Crystal	Space group	Functional	Result
rhombohedral perovskite potassium niobate	-	MS0	unit cell volume (hexagonal axes, Z = 3) 198.0 Å³
Hf3TeS2H3Br3	Cm	optB88-vdW	unit cell volume 466.5 Å³; number of atoms in the cell 24; volume per atom 19.44 Å³